Calculated properties

Calculations on Ti4Pt4Sn3Si (No. 215) with DFT-HSE06 yield a calculated band gap of 1.3 eV.

Calculations on Ba3Al2(HPO3)6 (No. 148) with DFT-r2SCAN yield a shear modulus of 38.0 GPa, a Young's modulus of 96.3 GPa, a Poisson ratio of 0.27, a density of 3.58 g/cm³, a hydrostatic bulk modulus of 66.9 GPa and a universal anisotropy index of 0.23.

Calculations on CaMn2Ge2 (I4/mmm) with DFT-PBEsol yield a resistivity at 300 K of 79 μΩ cm.

With DFT-r2SCAN, we obtain for Ca4PtAg (P4/mmm) an interband ε2 (3 eV) of 1.1 and an interband ε2 (5 eV) of 3.7.

With DFT-r2SCAN, we obtain for the Mössbauer hyperfine parameters of 119Sn in Sc2Fe3Sn (No. 194) an isomer shift against CaSnO3 or SnO2 (Sn) of 1.52 mm/s, a quadrupole splitting (Sn) of 0.46 mm/s, a field gradient Vzz (Sn) of -5.57 ×10²¹ V/m² and a field gradient's asymmetry (Sn) of 0.00.

With DFT-r2SCAN, we obtain for MnIr8 (No. 139) a volume of 14 Å³ per atom.

With DFT-r2SCAN, we obtain for SrPt2InGe (P21/m) a plasma frequency of 4.45 eV, a rms Fermi velocity of 5.83 ×10⁵ m/s, a resistivity times mean free path of 15.4 ×10⁻¹⁶ Ω m², a lowest plasma frequency of 3.82 eV, a highest plasma frequency of 5.01 eV and a resistivity times mean free path along best axis of 12.2 ×10⁻¹⁶ Ω m².

Calculations on VSb (vanadium monoantimonide) (No. 62) with DFT-r2SCAN yield a net moment of 0.0 μB per atom.

With evGW0, we obtain for Bi12TiO20 (No. 197) (at the r²SCAN equilibrium geometry) a calculated band gap of 3.8 eV. In experiments on it, the band gap is 3.1 eV (sillenite, single crystal).

With HSE06 + SOC, we obtain for p-type conduction in double perovskite LiLa2SbO6 a Seebeck coefficient at 900 K (doping 1e+18 per cm³) of 849 μV/K, a Seebeck coefficient at 900 K (doping 1e+19 per cm³) of 651 μV/K, a Seebeck coefficient at 900 K (doping 1e+20 per cm³) of 452 μV/K and a Seebeck coefficient at 900 K (doping 1e+21 per cm³) of 255 μV/K.

With DFT-r2SCAN, we obtain for NiCuSn2 (No. 51) a width of hyperbolic range of 0.00 eV and a mean interband ε2 from 800 to 2500 nm of 52.

With r2SCAN + SOC, we obtain for p-type conduction in Cu2ZnSiTeS3 (No. 8) (remark: The undoped crystal's own electrons and holes change the coefficient by 10 μV/K or more up to 10¹⁸ per cm³ at 900 K, and the second set's often at heavier doping and lower temperature too. Those values hang on the gap, and on giving electrons and holes the same relaxation time. r2SCAN usually makes a gap too narrow. HSE06 gives these bands a gap of 1.84 eV) a Seebeck coefficient at 600 K (doping 1e+18 per cm³) of 700 μV/K, a Seebeck coefficient at 600 K (doping 1e+19 per cm³) of 502 μV/K, a Seebeck coefficient at 600 K (doping 1e+20 per cm³) of 304 μV/K and a Seebeck coefficient at 600 K (doping 1e+21 per cm³) of 117 μV/K.

Calculations on the (100) surface of CdZnSe2 (Pnma) (ending in CdSe over Zn, from the bulk band edges) with DFT-HSE06 yield a surface electron affinity of 4.8 eV.

With r2SCAN+rVV10, we obtain for P63/mmc C(0001) on P63/mmc Ti2AlC(0001) a work of separation of 2.24 J/m², a shortest distance across of 2.20 Å and a contact potential of -0.632 eV.

With DFT-r2SCAN, we obtain for Rb4PaO5 (No. 79) a density of 5.09 g/cm³.

Calculations on Si (elemental silicon) (No. 12) with DFT-r2SCAN yield an elastic constant (C46) of -6.4 GPa.